First-principles data

formula  method  valence band offset of YF3 with respect to HfO2 [eV]  conduction band offset of YF3 with respect to HfO2 [eV]
orthorhombic YF3(010)/cubic HfO2(110)  r2SCAN+rVV10 with HSE06 band edges  -3.63  1.26